compound  symmetry  case  functional  remark  formation energy [eV/atom]
NaCuNi3O8  R-3m  -  HSE06  -  -0.82
Cd<sub>2</sub>GeSiAs<sub>4</sub>  I-4  -  PET-OMAD-S (machine-learned potential)  -  -0.08
Sc<sub>3</sub>Zr<sub>2</sub>Al  Cmmm  -  r²SCAN  -  -0.15
La<sub>8</sub>Co<sub>3</sub>Ir<sub>2</sub>  C2/m  -  r²SCAN  -  -0.23
Nb3Si2  P4/mbm  -  rMS-RPBEl  -  -0.65
Sr2Rh5Cu12  R-3m  -  r²SCAN  -  -0.07
BaAg<sub>4</sub>O<sub>3</sub>  P4/mmm  -  r²SCAN  -  -0.85
Lu3BiO6  R-3  -  r²SCAN  -  -3.15
Ca<sub>2</sub>Cu<sub>6</sub>P<sub>5</sub>  I4/mmm  -  r²SCAN  -  -0.55
Ta<sub>2</sub>W<sub>3</sub>Ga  Cmmm  -  BEEF-vdW  -  0.07
Rb<sub>4</sub>Np<sub>3</sub>PuS<sub>8</sub>  R-3m  -  r²SCAN+rVV10  -  -1.94
Ti3S5O  P31m  -  r²SCAN+D3(BJ)  -  -1.83
MoCo<sub>2</sub>Zn  P4/mmm  -  r²SCAN  -  0.04
BaMg2Bi2  P-3m1  -  r²SCAN  -  -0.80
MgSc3CrZr3N8  R-3m  -  r²SCAN  -  -1.82
BiScSe<sub>3</sub>  Pnma  -  r²SCAN+rVV10  -  -1.19
Hf<sub>2</sub>MnGa<sub>3</sub>  P6<sub>3</sub>/mmc  -  r²SCAN  -  -0.47
Mn3Al2Sn  P-3m1  -  MACE-MPA-0 (machine-learned potential)  -  -0.07
Hf<sub>5</sub>VRh<sub>4</sub>  P4/mmm  -  r²SCAN  -  -0.74
ReN  P63/mmc  -  r²SCAN  -  0.33
Sr<sub>3</sub>FeNb<sub>2</sub>O<sub>9</sub>  P-1  -  r²SCAN+U  -  -3.07
W<sub>10</sub>Mo<sub>5</sub>Tc<sub>3</sub>SnBi  Amm2  spin polarisation off  r²SCAN+rVV10  -  0.03
PbSnMgSe3  I4mm  -  PET-OMAD-S (machine-learned potential)  -  -0.70
Ta<sub>8</sub>Ga  I4/mmm  -  MS0  -  -0.05
Tl<sub>2</sub>IrBr<sub>2</sub>Cl<sub>4</sub>  C2/m  -  r²SCAN+rVV10  -  -0.89
Ca3InN  Pm-3m  -  r²SCAN  -  -0.78
LuZn<sub>3</sub>As<sub>3</sub>  P6<sub>3</sub>/mmc  -  HSE06  -  -0.63
Ge<sub>4</sub>S<sub>2</sub>SeTe  C2/m  -  r²SCAN  -  -0.08
V<sub>2</sub>MoSe<sub>6</sub>  C2/m  -  r²SCAN  doubtful: it includes the strain energy of another functional's geometry  -0.72
BaMgHg<sub>2</sub>Al<sub>2</sub>  P-3m1  -  LDA  -  -0.37
SrCr2O5  P21/m  -  r²SCAN  -  -2.44
Cs<sub>2</sub>CoBr<sub>4</sub>  P2<sub>1</sub>/m  -  r²SCAN+U+rVV10  -  -1.51